compound, space group, functional, result
Au1 Ta3, P4/mmm, DFT-LDA, unit cell volume (4 atoms) 68.25 Å³; volume per atom 17.06 Å³
Al1 Ga1 N2, P4/nmm, PBEsol+D3, unit cell volume 71.01 Å³; number of formula units Z 2
Ba2 O7 Se2, Pm, r²SCANh, unit cell volume 726.9 Å³; number of atoms in the cell 44
Cl5 Ga1 Na4, C2/m, DFT (PBEsol), unit cell volume 458.2 Å³; number of formula units Z 2
Cu1 In1 Ni2 Sb1, P3m1, DFT (PBEsol), unit cell volume 77.87 Å³; number of formula units Z 1
Y2CuO2, I4/mmm, r2SCAN meta-GGA, unit cell volume 176.3 Å³; number of formula units Z 2
Br1 Nb1 Se1, P21/m, r²SCAN+rVV10, unit cell volume 141.6 Å³; number of atoms in the cell 6; volume per atom 23.60 Å³
Al5 N8 Ti3, R-3m, r2SCAN meta-GGA, "unit cell volume (hexagonal axes, 48 atoms) 421.9 Å³; volume per atom 8.790 Å³"
Rh1 Ru1, P-3m1, SCAN, unit cell volume 54.32 Å³; number of formula units Z 2; volume per atom 13.58 Å³
shandite-type Ni3Sn2S2, R-3m, r2SCAN meta-GGA, unit cell volume (hexagonal axes) 342.0 Å³; number of atoms in the cell 21; volume per atom 16.28 Å³
Fe10GaB3, Fm-3m, r2SCAN meta-GGA, unit cell volume (112 atoms) 1204 Å³
zinc-blende CdSe, F-43m, bond-order (force field), unit cell volume 220.8 Å³; number of atoms in the cell 8
Co1 Ta4 W5, P4/mmm, DFT (PBEsol), unit cell volume 158.6 Å³; number of formula units Z 1
Ti2NbMo2, R-3m, r2SCAN meta-GGA, unit cell volume (hexagonal axes) 246.4 Å³; number of atoms in the cell 15
AgAlS2, R-3m, DFT (PBEsol), unit cell volume (hexagonal axes) 231.3 Å³; number of formula units Z 3
cubic LaCoO3, -, PET-OMat-S (machine-learned potential), unit cell volume (5 atoms) 56.60 Å³; volume per atom 11.32 Å³